Computed values

With PBE, we obtain for the hafnium scandium nitride HfScN2 (#123) a volume of the unit cell (Z = 1) of 46.17 Å³.

Calculations on Cs2PNO6 (#6) with AM05 yield a volume of the unit cell (10 atoms) of 228.6 Å³.

Calculations on TaRb2SbO6 (#187) with r2SCAN yield a volume of the unit cell of 294.4 Å³ and a number of atoms in the cell of 20.

Calculations on WSTe (#216) with PET-OMAD-S (machine-learned potential) yield a volume of the unit cell (48 atoms) of 1046 Å³.

With LDA, we obtain for the barium zinc germanide BaZnGe3 (#107) a volume of the unit cell (10 atoms) of 212.5 Å³.

Calculations on the aluminum germanide AlGe (#8) with r2SCAN yield a volume of the unit cell of 241.7 Å³ and a number of atoms in the cell of 12.

Calculations on zinc tungsten oxide (ZnWO4) (#14) with SevenNet-0 (machine-learned potential) yield a volume of the unit cell of 141.1 Å³, a number of atoms in the cell of 12 and a volume per atom of 11.76 Å³.

With r2SCAN, we obtain for Hf6CoBi2 (P-62m) a volume of the unit cell (9 atoms) of 191.1 Å³ and a volume per atom of 21.23 Å³.

With PBE, we obtain for the indium gallium antimonide In2GaSb3 (#119) a volume of the unit cell of 411.7 Å³, a number of formula units Z of 2 and a volume per atom of 34.31 Å³.

With r2SCAN, we obtain for the samarium erbium oxide Sm3ErO6 (#206) a volume of the unit cell of 1266 Å³ and a number of atoms in the cell of 80.

Calculations on the silver indium tin antimonide Ag2InSnSb2 (#160) with r2SCAN yield a volume of the unit cell (hexagonal axes) of 463.0 Å³ and a number of formula units Z of 3.

With r2SCAN+U, we obtain for ScVO4 (P-1) a volume of the unit cell (Z = 6) of 509.8 Å³.

With r2SCAN+D3(BJ)-ATM, we obtain for Sn4GeS4Se6 (Cm) a volume of the unit cell (30 atoms) of 740.7 Å³.

With PBE, we obtain for iron(II) pyroborate (Fe2B2O5) (#2) a volume of the unit cell (Z = 2) of 178.6 Å³.

With PBE+D3(BJ), we obtain for the hafnium zirconium tin sulfide Hf2ZrSnS8 (#10) a volume of the unit cell (Z = 1) of 263.2 Å³ and a volume per atom of 21.93 Å³.

With r2SCAN, we obtain for the Mo-W compound Mo5W (#65) a volume of the unit cell of 188.2 Å³ and a number of atoms in the cell of 12.

With r2SCAN, we obtain for magnesium pyrovanadate (Mg2V2O7) (#2) a volume of the unit cell of 265.3 Å³ and a number of formula units Z of 2.

Calculations on the lithium gallium iodide LiGaI3 (#12) with r2SCAN+rVV10 yield a volume of the unit cell (Z = 4) of 703.8 Å³.

With PET-OMat-S (machine-learned potential), we obtain for Cu2PbO2 (C2/c) a volume of the unit cell (20 atoms) of 310.5 Å³.

With SCAN+rVV10, we obtain for Pb2BiTaO6 (Pmm2) a volume of the unit cell (10 atoms) of 165.1 Å³ and a volume per atom of 16.51 Å³.

Calculations on Ta2Nb2Ru (I4/mmm) with PBEsol (remark: doubtful: it relaxed to a cell whose proportions differ from the given one's by over 8%) yield a volume of the unit cell of 166.1 Å³ and a number of atoms in the cell of 10.

Calculations on ordered ZnCl1.5Br0.5 (#25) with LDA yield a volume of the unit cell of 137.3 Å³ and a number of atoms in the cell of 6.

With PBE, we obtain for the Ti-Ru-Al compound Ti3Ru2Al3 (#25) a volume of the unit cell of 120.5 Å³ and a number of atoms in the cell of 8.

Calculations on Cs2PtCl5F (I4mm) with r2SCAN yield a volume of the unit cell (18 atoms) of 533.0 Å³.

With OFR2, we obtain for TlGeSbBr6 (#149) a volume of the unit cell of 310.0 Å³ and a number of atoms in the cell of 9.

Calculations on the niobium zirconium carbide NbZr2C2 (#71) with HSE06 yield a volume of the unit cell of 145.4 Å³ and a number of formula units Z of 2.

With HSE06, we obtain for ScLaO2Se (#63) a volume of the unit cell (20 atoms) of 360.5 Å³ and a volume per atom of 18.02 Å³.

With r2SCAN, we obtain for YB3O6 (C2) a volume of the unit cell (Z = 2) of 236.8 Å³ and a volume per atom of 11.84 Å³.

With r2SCAN, we obtain for barium metatitanate (BaTiO3) (#194) a volume of the unit cell of 271.8 Å³, a number of formula units Z of 4 and a volume per atom of 13.59 Å³.

Calculations on the Co-Pt-Pd-Ni compound Co3PtPdNi (#25) with PBE yield a volume of the unit cell of 75.73 Å³ and a number of atoms in the cell of 6.

Calculations on Po3Se (#229) with r2SCAN yield a volume of the unit cell of 267.7 Å³ and a number of atoms in the cell of 8.

With MACE-MPA-0+D3(BJ) (machine-learned potential), we obtain for magnesium metasilicate post-perovskite (#63) a volume of the unit cell of 164.6 Å³ and a number of formula units Z of 4.